First-principles data

Ge2KNa3Zn2 [Pm] / r²SCAN / mean Bader effective charge Q_B of K: 0.70 e / mean Bader effective charge Q_B of Na: 0.79 e / mean Bader effective charge Q_B of Zn: -0.19 e / mean Bader effective charge Q_B of Ge: -1.36 e
CdCl6RbRu [C2] / r2SCAN+rVV10 / Cl 3p PDOS per atom integrated over occupied states: 5.5 / Cl 3p-band center vs. VBM (occupied states): -3.23 eV